Si: silicon with 1 C, 1 P and 1 H added, and 1 Si removed, in charge state +2, structure 4db4a7
functional: PBEsol
energy relative to the starting structure: 1.33 eV

Al2O3: α-Al2O3 with 1 C, 1 Mg and 2 H added, and 2 Al removed, in charge state +2, structure 231de5
functional: PBEsol
energy relative to the starting structure: 0.02 eV

ZrO2: monoclinic ZrO2 with 2 N and 3 H added, in charge state +1, structure 5dbeae
functional: PBEsol
energy relative to the starting structure: -1.79 eV

GaN: GaN with 1 O added, and 1 Ga and 1 N removed, in charge state −1, structure 626a9b
functional: DFT-r2SCAN
energy relative to the starting structure: -1.31 eV

MoS2: monolayer MoS2 with 1 Mo, 1 O and 2 H added, structure 41fffc
functional: PBEsol
energy relative to the starting structure: -0.55 eV

HfO2: monoclinic HfO2 with 1 C and 4 H added, in charge state +2, structure df7f60
functional: PBEsol
energy relative to the starting structure: -4.99 eV

BN: monolayer hexagonal BN with 3 Si added, structure adcbe6
functional: DFT-r2SCAN
energy relative to the starting structure: -0.81 eV

In2O3: In2O3 with 4 F added and 1 O removed, in charge state −1, structure 1c3090
functional: PBEsol
energy relative to the starting structure: 0.22 eV